crystal	symmetry	functional	result
YGa2AlAs4	I-42m	r2SCAN meta-GGA	unit cell volume (Z = 2) 407.8 Å³
cubic intermetallic ScMnCoRh	F4̄3m, No. 216	r2SCAN meta-GGA	unit cell volume 230.7 Å³; number of formula units Z 4
monoclinic tantalum tungsten telluride (TaW₂Te₆)	Cm, No. 8	vdW-DF-cx	unit cell volume (Z = 2) 449.5 Å³
rhombohedral rubidium dysprosium sulfide (RbDyS₂)	R3̄m, No. 166	r2SCAN+rVV10	unit cell volume (hexagonal axes) 322.6 Å³; number of atoms in the cell 12
orthorhombic intermetallic Cr₃Al₂Ga₂	Cmmm, No. 65	PET-OMat-S (machine-learned potential)	unit cell volume 199.6 Å³; number of atoms in the cell 14
Hg3Zn2S5	R3m	r2SCAN meta-GGA	unit cell volume (hexagonal axes) 700.8 Å³; number of formula units Z 3; volume per atom 23.36 Å³
Mn3Pd12Al	P4/mmm	r2SCAN meta-GGA	unit cell volume 236.2 Å³; number of formula units Z 1
triclinic C₁₄H₈BrFe₂NO₆S₂	P1̄, No. 2	r2SCAN+rVV10	unit cell volume (68 atoms) 852.0 Å³
rhombohedral manganese palladium indium arsenide (Mn₂Pd₄InAs)	R3̄m, No. 166	r2SCAN meta-GGA	unit cell volume (hexagonal axes) 377.9 Å³; number of atoms in the cell 24
orthorhombic barium cadmium antimonide (Ba₂CdSb₂)	Ibam, No. 72	r2SCAN meta-GGA	unit cell volume 767.2 Å³; number of atoms in the cell 20
RbPb2Br5	I4/mcm	PBE0	unit cell volume 1102 Å³; number of formula units Z 4; volume per atom 34.43 Å³
trigonal discandium carbide (Sc₂C)	P3̄m1, No. 164	r2SCAN meta-GGA	unit cell volume 54.15 Å³; number of formula units Z 1
tetragonal lead titanium tin sulfide (PbTi₂SnS₆)	P4/mmm, No. 123	DFT (PBEsol)	unit cell volume 206.6 Å³; number of formula units Z 1
Ta3Nb2Pt	Cmmm	DFT (PBEsol)	unit cell volume (12 atoms) 204.2 Å³
tetragonal sodium tetrafluoroaurate (NaAuF₄)	P4/mcc, No. 124	r2SCAN meta-GGA	unit cell volume 172.8 Å³; number of formula units Z 2; volume per atom 14.40 Å³
GaSiO3	P-31m	r2SCAN meta-GGA	unit cell volume 114.2 Å³; number of formula units Z 2; volume per atom 11.42 Å³